Within revPBE, Au9Cd3Sn2Pb [R3] is found to have a unit-cell volume (hexagonal axes) of 1040 Å³, a number of atoms in the cell of 45 and a volume per atom of 23.12 Å³. Within DFT (PBEsol), Y4PbPTe2 [Imma] is found to have a volume of the unit cell (Z = 4) of 869.2 Å³. Within DFT (PBEsol), GaIn3N2Sb2 [Pm, no. 6] is found to have a volume of the conventional unit cell of 166.1 Å³ and a number of formula units Z of 1. TiCo2Al5 [I4/mmm] was studied in DFT (PBEsol), where its volume of the unit cell (16 atoms) equals 215.6 Å³ and its volume per atom equals 13.47 Å³. AgCuMgSiTe4 [I-4, no. 82] was studied in HSE06+D3, where its conventional cell volume (Z = 2) equals 448.3 Å³ and its volume per atom equals 28.02 Å³. Within r2SCAN+D3(BJ), AlBaSnZn2 [Fmm2, no. 42] is found to have a cell volume V of 472.3 Å³ and a number of formula units Z of 4. YAu5 [F-43m] was studied in optPBE-vdW, where its volume of the conventional unit cell (24 atoms) equals 484.0 Å³. CdMg4Sb10 [I4_1, no. 80] was studied in r2SCAN+rVV10, where its cell volume V equals 1848 Å³ and its number of formula units Z equals 4. Within DFT (PBE), SiSn [I-4m2] is found to have a cell volume V (4 atoms) of 89.32 Å³ and a volume per atom of 22.33 Å³. IrW [P4/mmm, no. 123] was studied in GAM, where its volume of the unit cell (Z = 1) equals 29.89 Å³. Within DFT (PBEsol), AlNa2O4V [P2/m, no. 10] (remark: not the ground state) is found to have a conventional cell volume (Z = 1) of 79.13 Å³. Within r2SCAN meta-GGA, HfTiSi4 [F222] is found to have a cell volume V (24 atoms) of 361.1 Å³ and a volume per atom of 15.04 Å³. Within vdW-DF3-opt2, BrOY [P4/nmm, no. 129] is found to have a volume of the conventional unit cell (6 atoms) of 118.7 Å³. Within DFT (PBEsol), AsTi [Fm-3m, no. 225] is found to have a cell volume of 134.6 Å³ and a number of formula units Z of 4. CsH2KPd [R3m, no. 160] was studied in DFT (PBEsol), where its unit-cell volume (hexagonal axes, Z = 3) equals 415.8 Å³ and its volume per atom equals 27.72 Å³. Br4I2K2Nb [I4/mmm, no. 139] was studied in DFT (PBEsol), where its unit cell volume (18 atoms) equals 601.6 Å³.